Computed values

crystal	space group	method	result
Y$_2$Rh$_3$IrSi$_4$	P$\bar{4}$m2	DFT (r2SCAN)	E_above_hull 0.0 meV/atom; E$_{coh}$ 6.23 eV atom⁻¹; total density of states (TDOS) at E$_F$ 0.39 per eV per atom; unrenormalised electronic heat capacity coefficient 9.3 mJ/(mol K²); mass per unit volume 8.07 g/cm^3; SOC-corrected formation energy -1.187 eV atom⁻¹
Y$_6$C$_2$O	C2/m	r2SCAN+rVV10	E_above_hull 54 meV/atom; E$_{coh}$ 5.90 eV atom⁻¹; total density of states (TDOS) at E$_F$ 0.55 per eV per atom; unrenormalised electronic heat capacity coefficient 11.61 mJ/(mol K²); mass per unit volume 4.86 g/cm^3
Ca$_2$AgGa$_{12}$	P4/nbm	DFT (r2SCAN)	E_above_hull 22 meV/atom; E$_{coh}$ 3.00 eV atom⁻¹; total density of states (TDOS) at E$_F$ 0.22 per eV per atom; unrenormalised electronic heat capacity coefficient 7.8 mJ/(mol K²); mass per unit volume 5.76 g/cm^3
ZrTiMnIr	F$\bar{4}$3m	DFT (r2SCAN)	E_above_hull 131 meV/atom; E$_{coh}$ 5.71 eV atom⁻¹; total density of states (TDOS) at E$_F$ 0.22 per eV per atom; unrenormalised electronic heat capacity coefficient 2.08 mJ/(mol K²); mass per unit volume 10.36 g/cm^3; SOC-corrected formation energy -0.531 eV atom⁻¹